## orthorhombic CuO7SrV2 [Pnma]
r2SCAN+U results
unit cell volume (44 atoms): 586.1 Å³

## CdZnCl4 [C2/m]
PBEsol+D3(BJ) results
unit cell volume: 256.3 Å³
number of formula units Z: 2
volume per atom: 21.36 Å³

## monoclinic O7Sc2Sn2 [C2/m]
r2SCAN results
volume of the conventional unit cell: 316.4 Å³
number of atoms in the cell: 22

## D022 Al3Nb
PBEsol results
unit cell volume (Z = 2): 125.3 Å³

## cubic MnN2O6 [Pa-3]
r2SCAN+U results
volume of the conventional unit cell: 450.0 Å³
number of formula units Z: 4

## hexagonal Be3Bi2PTl [P-6m2]
PBE results
volume of the conventional unit cell: 157.5 Å³
number of atoms in the cell: 7

## Sr2Hg2InGa5 [C2]
HSE06 results
unit cell volume: 471.3 Å³
number of formula units Z: 2

## tetragonal Al2RhRu [P4/mmm]
PET-OMat-S (machine-learned potential) results
volume of the unit cell: 53.95 Å³
number of atoms in the cell: 4

## Bi3RuAl2O9 [P-3m1]
PBEsol results
volume of the conventional unit cell: 168.1 Å³
number of atoms in the cell: 15

## monoclinic Mo2SSeTe6W2 [Pm]
rev-vdW-DF2 results
unit cell volume (12 atoms): 288.5 Å³

## SnSiO4 [F-43m]
rigid-ion Morse (force field) results
conventional cell volume: 540.8 Å³
number of formula units Z: 4

## orthorhombic Al3As2InP2 [Pmm2]
r2SCAN results
volume of the conventional unit cell: 183.0 Å³
number of formula units Z: 1

## orthorhombic Hf2ScSn [Cmcm]
r2SCAN results
conventional cell volume (16 atoms): 373.6 Å³

## monoclinic AlGaS3 [Cc]
WC results
volume of the conventional unit cell: 426.7 Å³
number of atoms in the cell: 20

## HfTi2NiSi4 [Pm]
PBEsol results
unit cell volume (8 atoms): 118.2 Å³
volume per atom: 14.77 Å³

## monoclinic CaIn4Pd2Si2Sr [C2]
PBEsol results
conventional cell volume: 433.2 Å³
number of atoms in the cell: 20

## cubic Cs2Sn2Zn3 [I213]
HSE06 results
conventional cell volume (Z = 4): 1119 Å³

## zinc blende InSb
r2SCAN results
volume of the conventional unit cell (8 atoms): 282.1 Å³

## monoclinic Cd7S5Se2 [C2/m]
PBEsol results
unit-cell volume: 571.6 Å³
number of atoms in the cell: 28
volume per atom: 20.41 Å³

## orthorhombic CaO6Pt3 [Cmmm]
r2SCAN results
conventional cell volume (20 atoms): 237.6 Å³

## Ca10N4SeS3 [P1]
HSE12s+SOC results
unit-cell volume: 376.0 Å³
number of atoms in the cell: 18
volume per atom: 20.89 Å³

## monoclinic AgAsInO5 [C2/c]
r2SCAN+rVV10 results
cell volume V: 857.6 Å³
number of formula units Z: 8
volume per atom: 13.40 Å³

## CaMg2Al2Se6 [P1]
PBEsol results
unit cell volume (11 atoms): 303.3 Å³

## MnCo2 [I4/mmm]
r2SCAN results
cell volume (Z = 8): 279.4 Å³